Calculated properties

With DFT (r2SCAN), we obtain for La8Rh5Ag (I-4) a unit-cell volume of 748.7 Å³ and a number of formula units Z of 2.